Within r²SCAN, the 121Sb Mössbauer spectrum of RhSbO4 in P21/c is found to have a Sb Mössbauer isomer shift with respect to InSb of 7.10 mm/s, a Sb Mössbauer quadrupole coupling constant e²qQ of 5.19 mm/s, a V<sub>zz</sub>(Sb) of -11.8 ×10²¹ V/m² and an EFG asymmetry parameter η at the Sb site of 0.12.